First-principles data

calcium manganese oxide CaMn2O4 [No. 57] by r²SCAN+U => unit cell volume 306.3 Å³, number of formula units Z 4
MgAgCd2Te4 [Ama2] by HSEsol => unit cell volume (Z = 4) 1048 Å³
rubidium silver aluminum antimonide Rb2AgAlSb2 [No. 72] by r²SCAN+rVV10 => unit cell volume 751.7 Å³, number of atoms in the cell 24
strontium aluminum hafnium oxide SrAl2HfO6 [No. 123] by PBEsol => unit cell volume (10 atoms) 99.30 Å³
brookite TiO2 by rigid-ion Morse (force field) => unit cell volume (24 atoms) 259.5 Å³
Mg2SbI [No. 160] by vdW-DF2 => unit cell volume (hexagonal axes) 482.1 Å³, number of atoms in the cell 12, volume per atom 40.18 Å³
Hf4RhIn intermetallic [No. 123] by PET-MAD-S 1.6 (machine-learned potential) => unit cell volume 122.1 Å³, number of formula units Z 1
CuLaOS [No. 129] by PBE => unit cell volume 136.6 Å³, number of atoms in the cell 8, volume per atom 17.07 Å³
molybdenum tungsten nitride Mo3W5N8 [No. 8] by PET-OMat-S (machine-learned potential) => unit cell volume 327.8 Å³, number of formula units Z 2, volume per atom 10.24 Å³
strontium zinc phosphide Sr3Zn2P4 [No. 12] by HSE06 => unit cell volume (Z = 2) 413.5 Å³
strontium nickel oxide SrNi2O4 [No. 11] by r²SCAN+U => unit cell volume (Z = 2) 168.7 Å³, volume per atom 12.05 Å³
Cd4Te3S [No. 215] by Stillinger-Weber (force field) => unit cell volume 252.1 Å³, number of formula units Z 1
Ag3GeTe4 [No. 121] by r²SCAN+rVV10 => unit cell volume 488.5 Å³, number of formula units Z 2
Nb4K5SbO15 [No. 8] by r2SCAN => unit cell volume 638.5 Å³, number of formula units Z 2
GaIn3Sb4Se4 [No. 8] by HSE06+D3(BJ) => unit cell volume 730.5 Å³, number of atoms in the cell 24
MnHg4Se2Te3 [No. 44] by HISS (remark: not the ground state) => unit cell volume (Z = 2) 637.0 Å³, volume per atom 31.85 Å³